DFT results

vdW-DF3-opt2 gives pyrite-type manganese disulfide a total spin moment of 1.00 μB/formula unit.
r²SCAN+U predicts that NiMn3Ge4O16 (space group Immm) has a total spin moment of 0.00 μB/formula unit.
r²SCAN gives tetragonal potassium nitride (space group P4/mmm) a total spin moment of 0.00 μB/formula unit.
r²SCANh predicts that BeTiN2 (space group P3m1) has a total spin moment of 0.00 μB/formula unit.
LDA gives rhombohedral PtNiCu3 (space group R3m) a total spin moment of 0.37 μB/formula unit.
PBEsol predicts that LaPrPt10 (space group Immm) (remark: another spin order may be lower) has a total spin moment of 1.85 μB/formula unit.
r²SCAN gives hexagonal LaPt3Al2 (space group P6/mmm) a total spin moment of 0.00 μB/formula unit.
r²SCAN gives hexagonal RbSrBi (space group P-6m2) a total spin moment of 0.00 μB/formula unit.
r²SCAN gives Fe6GaAl5 (space group Cmmm) a total spin moment of 0.00 μB/formula unit.
r²SCAN gives rhombohedral Hf5S8 (space group R-3m) a total spin moment of 0.00 μB/formula unit.
optPBE-vdW gives rhombohedral FeCu2Au (space group R-3m) (remark: another spin order may be lower) a total spin moment of 2.77 μB/formula unit.
r²SCAN predicts that hexagonal LaIr3PbB (space group P6/mmm) has a total spin moment of 0.00 μB/formula unit.
PW91 gives orthorhombic MnFe2Pd4Ni5 (space group Pmm2) (remark: another spin order may be lower) a total spin moment of 14.22 μB/formula unit.
r²SCAN+D3(BJ) gives orthorhombic copper(II) stannate (space group Pmma) (remark: another spin order may be lower) a total spin moment of 1.0 μB/formula unit.
optB88-vdW gives orthorhombic MnFe2Pd3Ni6 (space group Pmm2) (remark: another spin order may be lower) a total spin moment of 14.16 μB/formula unit.
HSE06 predicts that tetragonal thallium gallium sulfide (space group I4/mcm) has a total spin moment of 0.00 μB/formula unit.
r²SCAN predicts that cubic GaCr5Se8 (space group F-43m) has a total spin moment of 16.96 μB/formula unit.
r²SCAN predicts that SrPd4Bi2 (space group P42/mnm) has a total spin moment of 0.00 μB/formula unit.
r²SCAN+rVV10 predicts that cubic ErPtSb (space group F-43m) (remark: 4f moments left out) has a total spin moment of 0.00 μB/formula unit.
PBEsol predicts that NbMn3Pd12 (space group P4/mmm) has a total spin moment of 13.30 μB/formula unit.
r²SCAN+rVV10 predicts that TlTaSe2 (space group P-6m2) has a total spin moment of 0.00 μB/formula unit.
r²SCAN predicts that triclinic Rb5TlO4 (space group P-1) has a total spin moment of 0.00 μB/formula unit.
HSE06 predicts that rhombohedral calcium hexafluoroplatinate (space group R-3m) has a total spin moment of 0.00 μB/formula unit.
HSE06 gives tetragonal CdZn3Te4 (space group I-42m) a total spin moment of 0.00 μB/formula unit.
PBEsol predicts that tetragonal BaLaZr3Os2SnS (space group P4/nmm) has a total spin moment of 0.00 μB/formula unit.
r²SCAN gives trigonal CeRhPt2 (space group P-3m1) a total spin moment of 0.00 μB/formula unit.
r²SCAN gives cubic Sc2MnGa6 (space group Fm-3m) a total spin moment of 2.4 μB/formula unit.
PBEsol gives ErS2 (space group P4/nmm) (remark: other calculations of this phase find no net moment) a total spin moment of 2.77 μB/formula unit.
r²SCAN+rVV10 gives CaHgSn2N2 (space group P-3m1) a total spin moment of 0.00 μB/formula unit.
r²SCAN predicts that hexagonal RuOsB2 (space group P-6m2) has a total spin moment of 0.00 μB/formula unit.
r²SCANh predicts that tetragonal SrBe8Cd7Sn16P32 (space group P-4) has a total spin moment of 0.00 μB/formula unit.
HSE06+D3 predicts that monoclinic VPt3S4Se4 (space group Pm) (remark: another spin order may be lower) has a total spin moment of 1.00 μB/formula unit.